First-principles data

Crystal & Symmetry & System & Method & Remark & Result \\
\hline
TaNbCo4Al6 & I4/mmm & +0.5% biaxial strain in the (100) plane & PET-OMAD-S (machine-learned potential) & - & cell volume per atom 13.0 Å^3/atom \\
Ge$_{3}$SiO$_{8}$ & Cmmm, No. 65 & - & HSE & - & computed band gap 4.52 eV \\
RuRh2Ga4 & I4/mmm & - & r²SCAN & - & unscreened plasma frequency 4.31 eV; √⟨v_F²⟩ 4.34 ×10⁵ m/s; interconnect figure of merit ρλ 14.7 ×10⁻¹⁶ Ω m²; lowest Drude plasma frequency 3.92 eV; maximum plasma frequency 4.98 eV; resistivity scaling figure of merit ρλ for the best axis 10.8 ×10⁻¹⁶ Ω m² \\
Ba3Te2Se & Immm & - & r2SCAN+rVV10 & - & bulk elastic modulus 35 GPa \\
C$_{6}$H$_{4}$Br$_{2}$O$_{2}$Se & Pc, No. 7 & - & r2SCAN+D3(BJ)-ATM & doubtful & hole conductivity effective mass (directional harmonic mean) 5.288 m₀ \\
MgSnAsP & I2$_{1}$2$_{1}$2$_{1}$, No. 24 & - & r2SCAN+rVV10 and r2SCAN & - & Fröhlich α (electrons) 0.170; electron polaron stabilization energy 6.5 meV; polaron-renormalized electron effective mass 0.13 m₀; hole polaron coupling constant (Froehlich alpha) 0.333; hole polaron binding energy 13 meV; averaged LO-phonon energy E$_{LO}$ 38 meV \\
MnIn2SbO8 & Cmmm & - & HSE & - & largest sphere-integrated Mn moment magnitude 2.59 μ_B; largest sphere-integrated O moment magnitude 0.36 μ_B \\
Bi$_{3}$InS$_{6}$ & R3m, No. 160 & - & HSE06 with spin–orbit coupling & - & electrical conductivity per relaxation time σ/τ of the undoped material at 600 K 0.0015 ×10¹⁸ per Ω m s; electrical conductivity per relaxation time σ/τ of the undoped material at 900 K 0.035 ×10¹⁸ per Ω m s \\
Cd2SeTe & R3m & +1% uniaxial strain along [0001] & GGA-PBEsol & - & cell volume per atom 31.4 Å^3/atom \\
cubic antiperovskite Na$_{3}$OCl & - & antisite chlorine on the oxygen sublattice ($\mathrm{Cl_{O}}$) & r2SCAN with HSE06 band edges & - & (+/0) level relative to the valence band maximum 3.56 eV; (+/0) level's depth below the conduction band minimum 0.02 eV \\
Ti$_{2}$VMo$_{5}$ & I4/mmm, No. 139 & - & r²SCAN & - & Ti 3d orbital occupancy per atom 2.9; DOS-weighted average of E − E$_{F}$ over occupied Ti 3d states -1.51 eV; V 3d orbital occupancy per atom 3.8; DOS-weighted average of E − E$_{F}$ over occupied V 3d states -1.46 eV; Mo 4d orbital occupancy per atom 5.3; DOS-weighted average of E − E$_{F}$ over occupied Mo 4d states -2.07 eV \\
Ca$_{4}$Zr$_{3}$O$_{10}$ & I4/mmm, No. 139 & - & SevenNet-0 (machine-learned potential) & - & cell volume per atom 14.6 Å^3/atom \\
Ag3NiF6 & P21/c & - & r2SCAN+U & - & Curie transition temperature 138 K; mean-field transition temperature T$_{MF}$ 269 K; Weiss temperature -223 K; spin wave (SW) bandwidth W$_{SW}$ 140 meV; stiffness constant D in the magnon dispersion E = Dq² 321 meV Å²; exchange stiffness A 0.96 pJ/m \\
CrAlF$_{6}$ & P4/mmm, No. 123 & spin spiral, turn angle 120° & WC & - & total magnetic moment per atom 0.00 μB/atom \\
Mn$_{3}$FeO$_{8}$ & R$\bar{3}$m, No. 166 & - & r2SCAN+U+rVV10 & - & effective valence band density of states (300 K) 1.1e+20 per cm³; energy separation to the next valence band of the same spin 0.37 eV; E$_{VBM}$ − E$_{VBM}$(opposite spin) 0.24 eV \\
MgP$_{2}$ & Cmce, No. 64 & electron carriers & HSE06 with spin–orbit coupling & - & (PF/τ)_max (300 K, abs(S) ≥ 100 μV/K) 1.8 ×10¹⁰ W/(m K² s); (PF/τ)_max (600 K, abs(S) ≥ 100 μV/K) 18 ×10¹⁰ W/(m K² s) \\
In$_{4}$NP$_{3}$ & Amm2, No. 38 & - & vdW-DF-cx & - & computed HOMO-LUMO energy gap ΔE$_{HL}$ 0.000 eV \\
Ba2TbNbO6 & I4/m & (100) surface, ending in O over O and Ba2TbNbO2 & r²SCAN & - & outward relaxation of surface O atoms relative to the slab center -0.37 Å \\
cubic sodium chloride (110)/monoclinic strontium metaniobate (010) heterojunction, fit 2 & - & - & r2SCAN+rVV10 with HSE06 band edges & - & hole barrier from NaCl into SrNb$_{2}$O$_{6}$ 0.182 eV; electron barrier from SrNb$_{2}$O$_{6}$ into NaCl 2.36 eV \\
Fr$_{3}$TcO$_{4}$ & Pmn2$_{1}$, No. 31 & - & r2SCAN+rVV10 & - & ⟨q$_{Bader}$⟩(Fr) 0.85 e; ⟨q$_{Bader}$⟩(Tc) 2.10 e; ⟨q$_{Bader}$⟩(O) -1.16 e \\
SrCu$_{2}$Sn$_{2}$(40$\bar{1}$) & C2/m, No. 12 & - & r²SCAN & on (40−1), C next to Sr, O to Sn and Sr & adsorption energy ΔE$_{ads}$ of CO$_{2}$ dissociated into neighboring fragments, calculated with r2SCAN -0.47 eV \\
MgFe$_{6}$Sn$_{6}$ & P6/mmm, No. 191 & - & r²SCAN & - & Fe 3d contribution to N(E$_{F}$) in states per eV per Fe atom 0.30; Sn 5s contribution to N(E$_{F}$) in states per eV per Sn atom 0.026; Sn 5p contribution to N(E$_{F}$) in states per eV per Sn atom 0.11 \\
monoclinic zirconia & - & vacancy–germanium defect pair ($\mathrm{V_{Zr}}$–$\mathrm{Ge_{Zr}}$) & PBE0 & Ge_Zr–v_Zr(-6) may not be converged & metastable (5−/6−) level relative to the valence band maximum 4.74 eV \\
CuAlAsO & P4/nmm & - & r²SCAN & - & V$_{zz}$(O) 0.30 ×10²¹ V/m²; EFG asymmetry parameter η at the O site 0.00; magnitude of the O quadrupole coupling constant 0.185 MHz; highest O NQR frequency 0.055 MHz \\